Simulation summary

r²SCAN gives Nb4W2Mo3 (space group P-3m1) a cell volume of 149.9 Å³ and a number of formula units Z of 1.

r²SCAN gives TbBS3 (space group Pna21) a unit-cell volume of 385.6 Å³, a number of formula units Z of 4 and a volume per atom of 19.28 Å³.

MACE-MPA-0 (machine-learned potential) predicts that rubidium niobium oxide (RbNbO3) (space group R3m) has a unit cell volume (hexagonal axes, Z = 3) of 216.5 Å³.

r²SCAN predicts that sodium beryllium fluoride (Na2BeF4) (space group Fd-3m) has a volume of the unit cell of 603.1 Å³, a number of formula units Z of 8 and a volume per atom of 10.77 Å³.

r²SCAN+U predicts that NiZr2O5 (space group P21/c) has a unit cell volume of 712.3 Å³ and a number of atoms in the cell of 64.

GGA-PBE gives NiCu2Al intermetallic (space group F-43m) a unit cell volume (Z = 4) of 194.6 Å³ and a volume per atom of 12.16 Å³.

PW91 predicts that gallium aluminum phosphide (Ga3AlP4) (space group Pmm2) has a volume of the conventional unit cell of 169.2 Å³ and a number of formula units Z of 1.

PET-OMat-S (machine-learned potential) gives Cr2ZnB (space group P63/mmc) a unit cell volume of 91.45 Å³, a number of formula units Z of 2 and a volume per atom of 11.43 Å³.

GGA-PBE predicts that potassium silver fluoride (KAgF3) (space group Pnma) has a volume of the conventional unit cell (20 atoms) of 338.6 Å³.

r²SCAN gives tetragonal TlInTe2 (space group I4/mcm) a cell volume (16 atoms) of 545.8 Å³.

r²SCAN+rVV10 predicts that Mn3Se2S (space group Pmmn) has a unit cell volume (Z = 4) of 445.0 Å³ and a volume per atom of 18.54 Å³.

PET-OMat-S (machine-learned potential) predicts that CdZr2NiIn intermetallic (space group Cmmm) has a conventional cell volume of 399.9 Å³ and a number of atoms in the cell of 20.

GGA-PBEsol predicts that LaAuOS (space group Cmme) has a unit cell volume (16 atoms) of 300.4 Å³.

GGA-PBEsol predicts that hafnium vanadium oxide (HfV3O6) (space group R-3) has a unit-cell volume (hexagonal axes, Z = 6) of 702.7 Å³.

HISS gives Nb2Mn intermetallic (space group I4/mcm) a cell volume of 209.6 Å³ and a number of atoms in the cell of 12.

r²SCAN predicts that matlockite-type BaIF (space group P4/nmm) has a volume of the conventional unit cell (Z = 2) of 176.2 Å³.